Calculated properties

* strontium hexaboride (SrB₆) [Pm-3m]: SevenNet-0+D3(BJ) (machine-learned potential) volume of the conventional unit cell 72.41 Å³, number of formula units Z 1, volume per atom 10.34 Å³
* NiPdHg₂ [P4/mmm]: PBEsol volume of the conventional unit cell (Z = 1) 64.41 Å³
* SnGeN₂ [P6₃/mmc]: PBEsol volume of the conventional unit cell (8 atoms) 108.6 Å³
* MgZr₂SnO₆ [Pc]: r2SCAN+rVV10 volume of the conventional unit cell (Z = 8) 985.6 Å³, volume per atom 12.32 Å³
* cubic cobalt hexafluorozirconate: r2SCAN volume of the conventional unit cell (32 atoms) 521.6 Å³
* MgBiO3 [R-3]: HSE06 volume of the conventional unit cell (hexagonal axes) 399.6 Å³, number of formula units Z 6
* Cu2CoSiS4 [I-42m]: SevenNet-l3i5 (machine-learned potential) (remark: not the ground state) volume of the conventional unit cell (16 atoms) 283.4 Å³
* Pd₂GeSi [P2₁/m]: PBE volume of the conventional unit cell (8 atoms) 126.7 Å³
* Cs2CaS2O8 [R-3m]: r2SCAN volume of the conventional unit cell (hexagonal axes, Z = 3) 629.0 Å³
* LiSi [P3m1]: r2SCAN+D3(BJ) volume of the conventional unit cell 66.51 Å³, number of formula units Z 2
* BaAl₂Cd₂ [I4/mmm]: rev-vdW-DF2 volume of the conventional unit cell 262.8 Å³, number of formula units Z 2
* Ge5SSe2Te2 [R-3m]: SOGGA11 volume of the conventional unit cell (hexagonal axes) 655.3 Å³, number of formula units Z 3
* AgPbLaTeO₆ [F-43m]: PBE volume of the conventional unit cell (40 atoms) 589.4 Å³, volume per atom 14.73 Å³
* NbNF₂ [P3₁21]: PBEsol volume of the conventional unit cell 190.3 Å³, number of atoms in the cell 12
* monoclinic gadolinium niobate: r2SCAN volume of the conventional unit cell (24 atoms) 304.8 Å³, volume per atom 12.70 Å³
* Pb₆SeTe₅ [C2/m]: PBEsol volume of the conventional unit cell (24 atoms) 782.0 Å³, volume per atom 32.58 Å³